Simulation summary

DFT-r2SCAN gives In₃Ga₂AlN₆ (Cm, no. 8) a cell volume (Z = 2) of 317.0 Å³. DFT-PBEsol gives MgScCu (P-62m, no. 189) a cell volume (Z = 3) of 163.8 Å³. r²SCAN+rVV10 predicts that KLiBi₂S₄ (Cmcm, no. 63) has a cell volume of 782.7 Å³, a number of formula units Z of 4 and a volume per atom of 24.46 Å³. DFT-PBE gives Zr₃SnO₈ (I-42m, no. 121) a unit cell volume of 278.0 Å³ and a number of formula units Z of 2. DFT-HSE06 gives CsNaTiO₃ (Cmcm, no. 63) a cell volume of 383.3 Å³ and a number of atoms in the cell of 24. PBE+U gives Mn2W2O7 (C2/m) a unit cell volume of 305.1 Å³ and a number of formula units Z of 2. DFT-PBEsol predicts that Fe₅Co₄Ni (Cmmm, no. 65) has a cell volume V (20 atoms) of 219.3 Å³ and a volume per atom of 10.96 Å³. PET-OMat-S (machine-learned potential) gives Cs3LaSc2S6 (Cm) a cell volume (Z = 2) of 684.3 Å³. DFT-PBEsol predicts that ReB3 (R-3m) has a cell volume (hexagonal axes) of 216.6 Å³ and a number of atoms in the cell of 24. DFT-r2SCAN gives TiRuAs (Ima2, no. 46) a unit-cell volume (36 atoms) of 533.9 Å³. DFT-HSE06 gives zinc-blende GaSb (F-43m) a unit-cell volume of 230.8 Å³, a number of atoms in the cell of 8 and a volume per atom of 28.85 Å³. r²SCAN+rVV10 gives Rb₂MgNi₂Se₄ (Fmmm, no. 69) a volume of the conventional unit cell (36 atoms) of 943.9 Å³ and a volume per atom of 26.22 Å³.